{"compound": "YScO3", "space_group": "Ibca", "method": "DFT (r2SCAN)", "unit cell volume [Å³]": 1071, "number of formula units Z": 16}
{"compound": "ScZr2Al", "space_group": "P4/mmm", "method": "hybrid DFT (HSE06)", "volume of the unit cell [Å³]": 84.01, "number of atoms in the cell": 4}
{"compound": "Tl2MnSnTe4", "space_group": "I-42m", "method": "hybrid DFT (HSE06)", "conventional cell volume [Å³]": 534.1, "number of atoms in the cell": 16, "volume per atom [Å³]": 33.38}
{"compound": "BeAl2C2", "space_group": "I-42d", "method": "DFT (r2SCAN)", "unit-cell volume (Z = 4) [Å³]": 199.4}
{"compound": "β-silicon nitride", "space_group": "P6_3/m", "method": "DFT-LDA", "unit-cell volume [Å³]": 144.6, "number of formula units Z": 2}
{"compound": "Ga5O6N", "space_group": "P63mc", "method": "r2SCAN+rVV10", "volume of the conventional unit cell [Å³]": 298.3, "number of formula units Z": 2}
{"compound": "ScRu2Sn", "space_group": "Fm-3m", "method": "DFT (r2SCAN)", "volume of the unit cell (Z = 4) [Å³]": 260.5, "volume per atom [Å³]": 16.28}
{"compound": "CdI2-type H2ZnO2", "method": "PET-MAD-S 1.6+D3(BJ) (machine-learned potential)", "unit cell volume [Å³]": 39.53, "number of formula units Z": 1, "volume per atom [Å³]": 7.905}